Q: What does r2SCAN+rVV10 give for tetragonal Ga<sub>4</sub>Cu<sub>2</sub>Fe (I4/mmm) (remark: doubtful: a missing or small moment may come from starting with too little spin, or none)?
A: The volume of the conventional unit cell (14 atoms) is 191.7 Å³.

Q: What does PET-OMat-S (machine-learned potential) give for tetragonal AuNi<sub>2</sub>Pt<sub>3</sub> (P4/mmm)?
A: The volume of the conventional unit cell (6 atoms) is 86.72 Å³.

Q: What does HSE12 give for Cu3AsS4 (P-43m)?
A: The cell volume is 147.3 Å³ and the number of formula units Z is 1.

Q: What does PET-OMat-S (machine-learned potential) give for MgCoNi2C (P4/mmm)?
A: The cell volume is 54.62 Å³ and the number of atoms in the cell is 5.

Q: What does DFT (r2SCAN) give for orthorhombic AuZr<sub>6</sub>C<sub>4</sub> (Cmcm)?
A: The volume of the conventional unit cell (44 atoms) is 678.5 Å³ and the volume per atom is 15.42 Å³.

Q: What does DFT (PBE) give for tetragonal WMoPb<sub>2</sub>O<sub>8</sub> (I-4)?
A: The unit cell volume is 378.1 Å³ and the number of formula units Z is 2.

Q: What does HSEsol+SOC give for HfCr3Al2C2 (P3m1)?
A: The unit cell volume (8 atoms) is 94.15 Å³ and the volume per atom is 11.77 Å³.

Q: What does DFT (r2SCAN) give for orthorhombic BiIn<sub>4</sub>P<sub>3</sub> (Imma)?
A: The unit cell volume (32 atoms) is 962.9 Å³.

Task: estimate the r2SCAN0 result for α-BiB<sub>3</sub>O<sub>6</sub> (C2).
Answer: cell volume V (Z = 2) 223.8 Å³

Task: estimate the PET-OMAD-S (machine-learned potential) result for monoclinic Cd<sub>4</sub>ZnBeTe<sub>6</sub> (Cm).
Answer: volume of the unit cell (24 atoms) 738.0 Å³

Task: estimate the DFT (PBEsol) result for orthorhombic Zr<sub>2</sub>HfSiO<sub>8</sub> (C222).
Answer: conventional cell volume (Z = 2) 302.4 Å³ and volume per atom 12.60 Å³

Q: What does DFT (PBE) give for trigonal Zn<sub>3</sub>CaO<sub>4</sub> (P3m1)?
A: The unit cell volume is 216.1 Å³ and the number of formula units Z is 2.

Q: What does PET-OMat-S (machine-learned potential) give for tetragonal Al<sub>4</sub>CoPt<sub>5</sub> (P4/mmm)?
A: The unit cell volume (10 atoms) is 144.1 Å³ and the volume per atom is 14.41 Å³.

Q: What does HISS give for tetragonal Al<sub>2</sub>CuSc (P4/mmm)?
A: The unit-cell volume is 65.59 Å³ and the number of atoms in the cell is 4.

Q: What does DFT (LDA) give for CsAuS (Cmcm)?
A: The volume of the unit cell is 364.2 Å³ and the number of formula units Z is 4.

Q: What does DFT (PBEsol) give for Ga4N2PAs (P3m1)?
A: The volume of the unit cell (Z = 1) is 128.0 Å³.